Computed values

compound  symmetry  theory  calculated energy band gap [eV]
LaCu₂GeSi  I4mm  WC  0.00
La₄Sn₂As (lanthanum tin arsenide)  I4̄2d  r2SCAN  0.00
BaOsPtO₆ (barium osmium platinum oxide)  P3̄1c  r2SCAN  0.00
SrCmIO₆  P3̄1c  HSE06  3.63